amorphous Si56B25P10Li9 oxide was studied in r²SCAN+rVV10 (remark: a learned potential made the glass; the cells have voids; this method failed its lab check; its conductivities tend to be low), where its Allen–Feldman κ at 600 K equals 0.986 W/m·K.

Within r²SCAN+rVV10, amorphous Ta48Al27Hf25 oxide (remark: a learned potential made the glass; this method failed its lab check; its conductivities tend to be low) is found to have an Allen–Feldman κ at 100 K of 0.348 W/m·K, an Allen–Feldman κ at 150 K of 0.483 W/m·K, an Allen–Feldman κ at 200 K of 0.586 W/m·K, an Allen–Feldman κ at 250 K of 0.665 W/m·K, an Allen–Feldman κ at 400 K of 0.803 W/m·K and an Allen–Feldman κ at 500 K of 0.849 W/m·K.

Within r²SCAN+rVV10, Ta₀.₅Ti₀.₃La₀.₂O₂.₁₅ glass (remark: a learned potential made the glass; this method failed its lab check; its conductivities tend to be low) is found to have an Allen–Feldman κ at 600 K of 0.910 W/m·K.

Within r²SCAN+rVV10, La₀.₄₁Ti₀.₃₂Hf₀.₂₇O₁.₇₉ glass (remark: a learned potential made the glass; this method failed its lab check; its conductivities tend to be low) is found to have an Allen–Feldman κ at 100 K of 0.393 W/m·K, an Allen–Feldman κ at 150 K of 0.537 W/m·K, an Allen–Feldman κ at 200 K of 0.643 W/m·K, an Allen–Feldman κ at 250 K of 0.719 W/m·K, an Allen–Feldman κ at 400 K of 0.841 W/m·K and an Allen–Feldman κ at 500 K of 0.878 W/m·K.